Calculated properties

When intermetallic Rh3Au2Bi8 (Cmmm, orthorhombic) is calculated with r²SCAN+rVV10, the number of electrons in occupied 4d states per Rh atom is 8.5, the barycentre of the filled part of the Rh 4d band referenced to the Fermi energy is -2.20 eV, the number of electrons in occupied 5d states per Au atom is 9.7, the barycentre of the filled part of the Au 5d band referenced to the Fermi energy is -4.71 eV, the number of electrons in occupied 6s states per Bi atom is 1.9 and the barycentre of the filled part of the Bi 6s band referenced to the Fermi energy is -10.91 eV.